DFT results

Q: What does r²SCAN give for ScF3 [P63/mmc]?
A: The cell volume V (Z = 2) is 79.01 Å³ and the volume per atom is 9.876 Å³.

Task: estimate the r²SCAN result for SrSO4 [I41/a].
Answer: conventional cell volume 306.5 Å³ and number of atoms in the cell 24

Task: estimate the PET-OMat-S (machine-learned potential) result for CsPrCdSe3 [Cmcm].
Answer: volume of the conventional unit cell (Z = 4) 837.8 Å³ and volume per atom 34.91 Å³

Q: What does PET-OMat-S (machine-learned potential) give for CeAlSn [I41md]?
A: The unit-cell volume (Z = 4) is 311.2 Å³.

Task: estimate the GGA-PBEsol result for Co3CuNi [Cm].
Answer: unit cell volume 105.8 Å³ and number of formula units Z 2

Q: What does PET-OMAD-S (machine-learned potential) give for Ti3SiRu4 [Im-3m]?
A: The unit cell volume (Z = 2) is 217.0 Å³.

Task: estimate the PET-OMAD-S (machine-learned potential) result for Nb8CN7 [C2/m].
Answer: unit cell volume (Z = 2) 335.9 Å³

Task: estimate the SevenNet-0 (machine-learned potential) result for BaPbF6 [R-3m].
Answer: volume of the conventional unit cell (hexagonal axes, 24 atoms) 400.1 Å³